Computed values

We ran r²SCAN+U on Cd₂MnPuO₆ in R3̄, #148 and found that its energy above the convex hull is 123 meV per atom and its density ρ is 8.15 g cm⁻³.

We ran r2SCAN on MnCoRhSi in F4̄3m, #216 and found that its B0 is 223 GPa.

When InAlAs₂ (001) covered by VAu₂ is calculated with r2SCAN, the interfacial energy is 0.57 J/m2.

We ran r2SCAN on MgVRhIr in P4mm, #99 and found that its modulus of rigidity is 81.3 GPa, its elastic modulus is 211 GPa, its transverse contraction ratio is 0.30, its density ρ is 10.7 g cm⁻³, its modulus of hydrostatic compression is 169 GPa and its universal anisotropy index A^U is 1.4.

We ran r2SCAN on MgCd₃O₄ in Cmmm, #65 (remark: without LO-TO splitting) and found that its highest Γ-point phonon frequency is 514 cm-1.

We ran r²SCAN shifted to the HSE06 gap on Zn₂(PO₄)(OH) in P1̄, #2 and found that its refractive index at 589 nm at 36° to the c axis is 1.66, its 589 nm refractive index along an indicatrix axis inclined at 52° to a is 1.69 and its refractive index at 589 nm in a direction 41° from the b axis is 1.69.

We ran HSE06+D3 on YFe₃ in R3̄m, #166 and found that its length of lattice vector a is 5.232 Å and its lattice constant c is 24.426 Å. Experiment gives it a = 5.133, c = 24.6 Å (PuNi3 type).

We ran r²SCAN+rVV10 with HSE06 band edges on Mg substituting for Al in AlPS₄ in P4̄2c, #112 (optimal growth conditions for forming the defect) and found that its formation energy in the +1 charge state with the Fermi level at the valence band maximum is 1.41 eV, its formation energy in the 0 charge state with the Fermi level at the valence band maximum is 1.43 eV and its formation energy in the -1 charge state with the Fermi level at the valence band maximum is 2.62 eV.

When Zr₄Fe₂Pt₂Bi₃Sb in C2, #5 is calculated with PBEsol, the B0 is 136 GPa.

When CO₂ phase III (pressurized to 6 GPa) is calculated with rev-vdW-DF2, the hole effective mass (harmonic mean over directions) is 2.078 mₑ.

We ran HISS on CaPt₂Au₄ in I4/mmm, #139 (uniaxial strain ∥ [110]: +2.4%) and found that its N(E) within ~0.2 eV of EF is 0.299 states/eV per atom.

When Fe₇InN₂ in Fm3̄m, #225 (under biaxial strain of -0.75% in the (001) plane) is calculated with HSE06 (remark: doubtful), the strain energy per atom is 0.941 meV per atom and the mean in-plane stress σ∥ (positive = tensile) is -2.062 GPa.

We ran r²SCAN+rVV10 on Cs₂Li₂PuS₄ in C2/m, #12 and found that its Li–S nearest-neighbor distance is 2.41 Å, its Pu–S nearest-neighbor distance is 2.69 Å and its Cs–S nearest-neighbor distance is 3.52 Å.

We ran r²SCAN+rVV10 on RbLaCdTe₃ in Cmcm, #63 and found that its Cd–Te nearest-neighbor distance is 2.80 Å, its La–Te nearest-neighbor distance is 3.24 Å and its Rb–Te nearest-neighbor distance is 3.66 Å.

We ran r²SCAN shifted to the HSE06 gap on TeO₃ in P6₃22, #182 and found that its long-wavelength refractive index is 2.13, its clamped-ion dielectric permittivity ε(∞) is 4.54, its n(589 nm) is 2.34, its static electronic birefringence is 0.019, its birefringence at 589 nm is 0.053 and its direct absorption edge (α = 1 μm⁻¹) is 2.16 eV.

When Y3Zn4Ga4 in Immm is calculated with r2SCAN, the ratio of absorption cross-section to particle volume for a small sphere suspended in water at wavelengths of 400 to 700 nm is 17 μm²/μm³ and the ratio of absorption cross-section to particle volume for a small sphere suspended in water at wavelengths of 700 to 1350 nm is 6.8 μm²/μm³.

When La₅YCu₆ in Immm, #71 is calculated with r2SCAN, the mean atoms-in-molecules (AIM) charge on La is 1.19 e, the mean atoms-in-molecules (AIM) charge on Y is 1.54 e and the mean atoms-in-molecules (AIM) charge on Cu is -1.25 e.

When AgPtAuO₄ in Imma, #74 is calculated with HSE06, the theoretical VBM–CBM gap is 0.86 eV.

When Ni2AgZn9 in P4/mmm is calculated with r2SCAN, the D(EF) is 0.29 per eV per atom.

We ran r2SCAN on PtSn₂ in Pnnm, #58 and found that its reflectance dip wavelength is 580 nm and its minimum reflectance of the dip is 44 %.

We ran r²SCAN+rVV10 and r²SCAN on YAsS₃ in Ama2, #40 and found that its largest squared electromechanical coupling factor for thickness-shear vibration is 2.1 %, its thin-film piezo coefficient e31f (max.) is 0.35 C/m2 and its maximum energy harvesting figure of merit is 1.6 GPa.

We ran r2SCAN on clinobarylite (BaBe₂Si₂O₇) and found that its heat of formation is -3.16 eV per atom.

We ran r²SCAN with HSE06 band edges on Ga on Sn's site in Sn(SO3)2 in P21/c (in the growth that favours it most) (remark: further charges may be stable) and found that its energy of defect formation with the Fermi level at the gap centre is 0.86 eV.

We ran r2SCAN on Fe5C2 in C2/c and found that its plasma frequency is 2.93 eV, its Fermi velocity vF (rms) is 2.64 ×10⁵ m/s, its ρ·λ is 17.1 ×10⁻¹⁶ Ω m², its minimum plasma frequency is 2.75 eV, its maximum plasma energy ħω_p is 3.11 eV and its best-axis ρλ is 15.5 ×10⁻¹⁶ Ω m².